First-principles data

With vdW-DF2, we obtain for Sr2InNbO6 (Fm-3m) a unit-cell volume (40 atoms) of 584.6 Å³.